Computed values

| Crystal | Space group | Functional | Remark | Result |
|---|---|---|---|---|
| AlRh₃Sc₄ | P4/mmm, no. 123 | r²SCAN | - | energy above hull 58 meV/atom; cohesive energy 5.38 eV/atom; states at Fermi level 0.48 per eV per atom; unenhanced Sommerfeld coefficient 9.12 mJ/(mol K²); density 6.20 g/cm³ |
| Ga₄PdMg | Cmcm, no. 63 | r²SCAN | - | energy above hull 37 meV/atom; cohesive energy 3.14 eV/atom; states at Fermi level 0.29 per eV per atom; unenhanced Sommerfeld coefficient 4.08 mJ/(mol K²); density 6.50 g/cm³ |
| TcAg₂CsBr₈ | P1̄, no. 2 | r2SCAN+rVV10 | - | energy above hull 53 meV/atom; cohesive energy 2.87 eV/atom; states at Fermi level 0.32 per eV per atom; unenhanced Sommerfeld coefficient 9.2 mJ/(mol K²); density 4.78 g/cm³ |
| Pt₂MnHf | P4/mmm, no. 123 | r²SCAN | - | energy above hull 93 meV/atom; cohesive energy 6.14 eV/atom; states at Fermi level 0.32 per eV per atom; unenhanced Sommerfeld coefficient 3.04 mJ/(mol K²); density 16.07 g/cm³; formation energy with spin-orbit coupling -0.886 eV/atom |
| Pd4AuAl | C2/m | r²SCAN | - | energy above hull 32 meV/atom; cohesive energy 4.34 eV/atom; states at Fermi level 0.38 per eV per atom; unenhanced Sommerfeld coefficient 5.28 mJ/(mol K²); density 11.91 g/cm³; formation energy with spin-orbit coupling -0.442 eV/atom |
| HfIr2Si2 | P4/nmm | r²SCAN | - | energy above hull 71 meV/atom; cohesive energy 6.91 eV/atom; states at Fermi level 0.46 per eV per atom; unenhanced Sommerfeld coefficient 5.45 mJ/(mol K²); density 13.2 g/cm³; formation energy with spin-orbit coupling -0.908 eV/atom |
| Ga₂Ag₁₀Ca | Fmmm, no. 69 | r²SCAN | - | energy above hull 54 meV/atom; cohesive energy 2.89 eV/atom; states at Fermi level 0.29 per eV per atom; unenhanced Sommerfeld coefficient 8.7 mJ/(mol K²); density 8.72 g/cm³ |
| Au₂La | I4₁/amd, no. 141 | r²SCAN | - | energy above hull 43 meV/atom; cohesive energy 4.43 eV/atom; states at Fermi level 0.48 per eV per atom; unenhanced Sommerfeld coefficient 3.39 mJ/(mol K²); density 11.67 g/cm³; formation energy with spin-orbit coupling -0.860 eV/atom |
| Pb₁₃Rh₄Pr₃ | Pm3̄n, no. 223 | r²SCAN | 4f levels left out | energy above hull 0.0 meV/atom; states at Fermi level 0.36 per eV per atom; unenhanced Sommerfeld coefficient 17.0 mJ/(mol K²); density 11.42 g/cm³; formation energy with spin-orbit coupling -0.390 eV/atom |
| Nb4Mo11B20 | Immm | r²SCAN | - | energy above hull 22 meV/atom; cohesive energy 6.62 eV/atom; states at Fermi level 0.37 per eV per atom; unenhanced Sommerfeld coefficient 30.1 mJ/(mol K²); density 7.97 g/cm³ |
| Ga₂Pd₂Mg | P4/mbm, no. 127 | r²SCAN | - | energy above hull 45 meV/atom; cohesive energy 3.69 eV/atom; states at Fermi level 0.23 per eV per atom; unenhanced Sommerfeld coefficient 2.70 mJ/(mol K²); density 7.99 g/cm³ |
| Ga₂Zn₂CaBa | P3̄m1, no. 164 | r²SCAN | - | energy above hull 0.0 meV/atom; cohesive energy 2.58 eV/atom; states at Fermi level 0.37 per eV per atom; unenhanced Sommerfeld coefficient 5.28 mJ/(mol K²); density 5.11 g/cm³ |
| WMoCo6 | Pmm2 | r²SCAN | - | energy above hull 113 meV/atom; cohesive energy 5.13 eV/atom; states at Fermi level 0.79 per eV per atom; unenhanced Sommerfeld coefficient 14.88 mJ/(mol K²); density 11.31 g/cm³; formation energy with spin-orbit coupling 0.114 eV/atom |
| SrCa2 | Cmcm | r²SCAN | - | energy above hull 0.0 meV/atom; cohesive energy 1.99 eV/atom; states at Fermi level 0.52 per eV per atom; unenhanced Sommerfeld coefficient 3.66 mJ/(mol K²); density 1.96 g/cm³ |
| InCu₅Ca | R3̄m, no. 166 | r²SCAN | - | energy above hull 15 meV/atom; cohesive energy 3.58 eV/atom; states at Fermi level 0.38 per eV per atom; unenhanced Sommerfeld coefficient 6.23 mJ/(mol K²); density 7.25 g/cm³ |
| GaSr | Cmcm, no. 63 | r²SCAN | - | energy above hull 57 meV/atom; cohesive energy 2.76 eV/atom; states at Fermi level 0.86 per eV per atom; unenhanced Sommerfeld coefficient 4.08 mJ/(mol K²); density 4.16 g/cm³ |